Calculated properties

[r2SCAN+rVV10] K3Pb2Cl8 (P-1): unit cell volume = 473.9 Å³, number of atoms in the cell = 13
[GGA-PBEsol] MnPd5Ni6 (#25): unit-cell volume = 150.0 Å³, number of formula units Z = 1
[r2SCAN+rVV10] C15H12BrN3O (#2): volume of the unit cell = 624.0 Å³, number of atoms in the cell = 64
[MACE-MPA-0 (machine-learned potential)] Cs2LiYI6 (#225): unit-cell volume (40 atoms) = 1781 Å³
[optPBE-vdW] SO3 (#14): cell volume (16 atoms) = 214.7 Å³, volume per atom = 13.42 Å³
[GGA-PBE] TaVFe (#38): cell volume = 335.8 Å³, number of atoms in the cell = 24
[PET-OMAD-S (machine-learned potential)] BaRh2Zn (#166): conventional cell volume (hexagonal axes) = 275.5 Å³, number of atoms in the cell = 12, volume per atom = 22.96 Å³
[GGA-PBEsol] Au2CuPbSe4 (#121): unit-cell volume = 405.1 Å³, number of atoms in the cell = 16
[r²SCAN] NdMoO4Br (P-1): conventional cell volume (28 atoms) = 532.8 Å³
[r²SCAN] Mg3CoO4 (#221): unit cell volume (8 atoms) = 74.56 Å³
[EAM (force field)] Co2Ni3Ag (#123): cell volume = 73.47 Å³, number of atoms in the cell = 6
[GGA-PBEsol] Cd4Zn6Te3SSe6 (#6): volume of the conventional unit cell = 518.5 Å³, number of atoms in the cell = 20
[HSE12s] BaLaO (#129): cell volume (Z = 2) = 241.4 Å³
[GGA-PBEsol] ZrMoGe4 (#65): cell volume (Z = 2) = 194.5 Å³
[r²SCAN] Ta3VIr2Co4 (#38): conventional cell volume (Z = 2) = 268.8 Å³
[r²SCAN] SmAg4In (#160): volume of the unit cell (hexagonal axes, Z = 3) = 369.2 Å³, volume per atom = 20.51 Å³